palladium monoselenide (space group P42/mbc) was studied in DFT-HSE06, where its total magnetic moment equals 0.00 μB per formula unit. Within optPBE-vdW, Cr2TaNbC4 (space group Cmmm) (remark: another spin order may be lower) is found to have a magnetic moment per formula unit of 4.25 μB. Within DFT-r2SCAN, Pt2AuH (space group P3m1) is found to have a total magnetic moment per formula unit of 0.00 μB. Within DFT-r2SCAN, LiTaO2 (space group P63/mmc) is found to have a net magnetic moment of 0.00 μB/formula unit. Within DFT-r2SCAN, KAl2PS6 (space group I422) is found to have a net magnetic moment of 0.00 μB/formula unit. Co2NiSn (space group P4/mmm) was studied in DFT-r2SCAN (remark: doubtful: it relaxed to a cell whose proportions differ from the given one's by over 8%; another spin order may be lower), where its net moment equals 3.31 μB/formula unit. Within DFT-HSE06, double perovskite LiLa2TaO6 is found to have a total magnetic moment of 0.00 μB/formula unit. Within DFT-PBEsol, TiNbMo2O6 (space group R3) (remark: another spin order may be lower) is found to have a net moment of 0.70 μB/formula unit. MnFeCo4Si2 (space group P4/mmm) was studied in DFT-r2SCAN, where its total spin moment equals 11.00 μB/formula unit. MnVCo6Ga4 (space group C2/m) was studied in DFT (LDA) (remark: another spin order may be lower), where its magnetic moment per formula unit equals 6.15 μB. Within DFT-r2SCAN, ScTi4Co3Pd12 (space group R3m) (remark: the magnetic order is undecided) is found to have a total magnetic moment per formula unit of 2.92 μB. Within DFT-HSE06, ilmenite-type zinc metagermanate is found to have a magnetic moment per formula unit of 0.00 μB. Within r2SCAN+rVV10, gadolinium ditelluride (space group P4/nmm) is found to have a net magnetic moment of 0.00 μB/formula unit. Within r2SCAN+U, double perovskite La2NiTiO6 is found to have a total spin moment of 0.00 μB/formula unit. Within DFT-r2SCAN, barium hydride nitride (space group R-3m) is found to have a total magnetic moment of 0.00 μB/formula unit. Fe3Co4PtPd4 (space group Pmm2) was studied in DFT-r2SCAN (remark: another spin order may be lower), where its total magnetic moment per formula unit equals 18.29 μB.